DFT results

Crystal, Space group, Method, Remark, Result
Sn7Pb, P-43m, r²SCAN, -, cell volume V (Z = 1) 289.4 Å³
Sc3Sn7, Cmmm, r²SCAN, -, volume of the unit cell (Z = 2) 474.8 Å³
LiMnSe₂ (lithium manganese selenide), "Fd3̄m, #227", r²SCAN, -, volume of the conventional unit cell 1204 Å³; number of atoms in the cell 64
ScIn₂S₄ (scandium indium sulfide), "Cmmm, #65", r2SCAN+rVV10, -, volume of the unit cell (14 atoms) 310.7 Å³; volume per atom 22.19 Å³
NaTa₁₁B₄Bi₂, "Pmmn, #59", r²SCAN, -, conventional cell volume (Z = 2) 609.5 Å³
Fe3Al, Fm-3m, TM, -, cell volume V (Z = 4) 183.2 Å³; volume per atom 11.45 Å³
ordered NaBa₀.₅Sr₀.₅Bi, "P4̄m2, #115", r2SCAN+D3(BJ), -, volume of the conventional unit cell 241.2 Å³; number of atoms in the cell 6
Y2Se3, Immm, r2SCAN+rVV10, -, volume of the unit cell (10 atoms) 288.8 Å³
ZrNiIn, P-62m, r2SCAN+rVV10, -, unit cell volume (9 atoms) 157.2 Å³
beta-Pd3Mg, Pm-3m, DFT-LDA, -, volume of the conventional unit cell (4 atoms) 57.79 Å³
Sc₂NaInSe₄ (scandium sodium indium selenide), "P2/m, #10", DFT-LDA, -, unit cell volume 180.5 Å³; number of formula units Z 1
Ti₂CN, "R3̄m, #166", optB86b-vdW, -, "unit cell volume (hexagonal axes, 12 atoms) 116.8 Å³"
Mg5GeSb2, R-3m, r²SCAN, -, "unit cell volume (hexagonal axes, Z = 3) 585.6 Å³"
Al₃GaPAs₃, "Cm, #8", GFN1-xTB (tight binding), -, conventional cell volume 351.8 Å³; number of formula units Z 2
Ag₃SeO₃F₃, "R3, #146", GGA-PBEsol, -, conventional cell volume (hexagonal axes) 418.6 Å³; number of formula units Z 3
La₃ZnO (lanthanum zinc oxide), "Imma, #74", r2SCAN+rVV10, -, unit cell volume (20 atoms) 497.0 Å³
ordered In₀.₅Ga₀.₅N, "I4̄2d, #122", r2SCAN+rVV10, -, unit-cell volume 211.5 Å³; number of atoms in the cell 16
TiZrGe, Pmm2, GGA-PBEsol, -, unit cell volume 106.8 Å³; number of formula units Z 2
ScAsO₃, "R3m, #160", r²SCAN, -, cell volume V (hexagonal axes) 217.9 Å³; number of atoms in the cell 15
TiCr₃O₆ (titanium chromium oxide), "R3, #146", MACE-MPA-0 (machine-learned potential), -, "cell volume V (hexagonal axes, 30 atoms) 320.4 Å³"
TaNbO₅ (tantalum niobium oxide), "P2/m, #10", GGA-PBEsol, -, unit-cell volume 191.6 Å³; number of atoms in the cell 14; volume per atom 13.68 Å³
NaAuS₂ (sodium gold sulfide), "P4/mbm, #127", PBEsol+D3(BJ), -, conventional cell volume (8 atoms) 157.1 Å³
CaSnTe2, P4/mmm, r²SCAN, -, conventional cell volume 130.4 Å³; number of formula units Z 1; volume per atom 32.59 Å³
PbSnGe₃Si, "Cc, #9", GGA-PBEsol, doubtful: it relaxed to a cell whose proportions differ from the given one's by over 8%, unit cell volume 643.3 Å³; number of atoms in the cell 24
TiVNb₂O₈ (titanium vanadium niobium oxide), "Immm, #71", GGA-PBE, -, volume of the conventional unit cell (24 atoms) 270.2 Å³; volume per atom 11.26 Å³
strontium trisulfide, "P4̄2₁m, #113", CAM-B3LYP, -, volume of the conventional unit cell (Z = 2) 185.9 Å³
InCdBiBr₆ (indium cadmium bismuth bromide), "P312, #149", r²SCAN, -, cell volume (Z = 1) 327.3 Å³
Ba2Fe6O11, Pnnm, r²SCAN, -, unit cell volume 1056 Å³; number of atoms in the cell 76; volume per atom 13.89 Å³
CdZn₂O₃ (cadmium zinc oxide), "Imm2, #44", GGA-PBEsol, -, cell volume V (12 atoms) 156.4 Å³
tungsten, "Pm3̄n, #223", PET-OMAD-S (machine-learned potential), -, unit cell volume (8 atoms) 127.5 Å³; volume per atom 15.94 Å³
ZnCuRhY₃Mg₃, "P6̄2c, #190", r²SCAN, -, unit-cell volume 384.8 Å³; number of formula units Z 2; volume per atom 21.38 Å³
Ba3Se2S, C2/c, r2SCAN+rVV10, -, volume of the unit cell (Z = 4) 838.1 Å³